NaNbTe2 (#194)
functional: PET-MAD, quasi-harmonic to first order (on a structure that the potential relaxed and DFT didn't)
mean linear thermal expansivity at room temperature calculated with a machine-learned force field (MLFF): 13.0 10⁻⁶/K
average Grüneisen parameter at room temperature from a machine-learning potential: 1.18
a-axis CTE at room temperature (MLIP): 6.4 10⁻⁶/K
linear thermal expansion coefficient along the b axis at room temperature from a machine-learned potential: 6.4 10⁻⁶/K
thermal expansion coefficient along the c axis at room temperature from a machine-learned potential: 26.4 10⁻⁶/K

K2HgSnTe4 (#121)
functional: PET-OMAD, quasi-harmonic to first order (on a structure that the potential relaxed and DFT didn't)
mean linear thermal expansivity at room temperature calculated with a machine-learned force field (MLFF): 33.4 10⁻⁶/K
average Grüneisen parameter at room temperature from a machine-learning potential: 1.50
a-axis CTE at room temperature (MLIP): 32.2 10⁻⁶/K
linear thermal expansion coefficient along the b axis at room temperature from a machine-learned potential: 32.2 10⁻⁶/K
thermal expansion coefficient along the c axis at room temperature from a machine-learned potential: 35.8 10⁻⁶/K

Cu3ZnP2 (#224)
functional: a learned potential, quasi-harmonic to first order, on a structure that the potential relaxed and DFT didn't
mean linear thermal expansivity at room temperature calculated with a machine-learned force field (MLFF): 15.4 10⁻⁶/K
MLIP-predicted mean CLTE, 300 K to 1000 K: 16.2 10⁻⁶/K
average Grüneisen parameter at room temperature from a machine-learning potential: 1.95
thermal pressure coefficient αK_T at room temperature (MLIP): 5.23 MPa/K
a-axis CTE at room temperature (MLIP): 15.4 10⁻⁶/K
linear thermal expansion coefficient along the b axis at room temperature from a machine-learned potential: 15.4 10⁻⁶/K

V5Ni4P4 (#87)
functional: a learned potential, quasi-harmonic to first order, on a structure that the potential relaxed and DFT didn't
mean linear thermal expansivity at room temperature calculated with a machine-learned force field (MLFF): 8.5 10⁻⁶/K
MLIP-predicted mean CLTE, 300 K to 1000 K: 9.4 10⁻⁶/K
average Grüneisen parameter at room temperature from a machine-learning potential: 1.75
thermal pressure coefficient αK_T at room temperature (MLIP): 5.29 MPa/K
a-axis CTE at room temperature (MLIP): 7.1 10⁻⁶/K
linear thermal expansion coefficient along the b axis at room temperature from a machine-learned potential: 7.1 10⁻⁶/K

MgNi4O5 (#87)
functional: PET-OMat, quasi-harmonic to first order (on a structure that the potential relaxed and DFT didn't)
mean linear thermal expansivity at room temperature calculated with a machine-learned force field (MLFF): 10.1 10⁻⁶/K
MLIP-predicted mean CLTE, 300 K to 1000 K: 11.7 10⁻⁶/K
a-axis CTE at room temperature (MLIP): 9.7 10⁻⁶/K
linear thermal expansion coefficient along the b axis at room temperature from a machine-learned potential: 9.7 10⁻⁶/K
thermal expansion coefficient along the c axis at room temperature from a machine-learned potential: 10.9 10⁻⁶/K

YSi (#62)
functional: a learned potential, quasi-harmonic to first order, on a structure that the potential relaxed and DFT didn't
mean linear thermal expansivity at room temperature calculated with a machine-learned force field (MLFF): 7.5 10⁻⁶/K
MLIP-predicted mean CLTE, 300 K to 1000 K: 8.1 10⁻⁶/K
average Grüneisen parameter at room temperature from a machine-learning potential: 1.12
thermal pressure coefficient αK_T at room temperature (MLIP): 1.74 MPa/K
a-axis CTE at room temperature (MLIP): 6.3 10⁻⁶/K
linear thermal expansion coefficient along the b axis at room temperature from a machine-learned potential: 8.6 10⁻⁶/K

TiCoB3 (#63)
functional: a learned potential, quasi-harmonic to first order, on a structure that the potential relaxed and DFT didn't
mean linear thermal expansivity at room temperature calculated with a machine-learned force field (MLFF): 6.0 10⁻⁶/K
MLIP-predicted mean CLTE, 300 K to 1000 K: 8.0 10⁻⁶/K
average Grüneisen parameter at room temperature from a machine-learning potential: 1.46
thermal pressure coefficient αK_T at room temperature (MLIP): 4.68 MPa/K
a-axis CTE at room temperature (MLIP): 7.4 10⁻⁶/K
linear thermal expansion coefficient along the b axis at room temperature from a machine-learned potential: 5.8 10⁻⁶/K

Nb4SnB2S (#187)
functional: PET-OMAD, quasi-harmonic to first order (on a structure that the potential relaxed and DFT didn't)
mean linear thermal expansivity at room temperature calculated with a machine-learned force field (MLFF): 8.0 10⁻⁶/K
MLIP-predicted mean CLTE, 300 K to 1000 K: 8.9 10⁻⁶/K
average Grüneisen parameter at room temperature from a machine-learning potential: 1.63
a-axis CTE at room temperature (MLIP): 9.9 10⁻⁶/K
linear thermal expansion coefficient along the b axis at room temperature from a machine-learned potential: 9.9 10⁻⁶/K
thermal expansion coefficient along the c axis at room temperature from a machine-learned potential: 4.4 10⁻⁶/K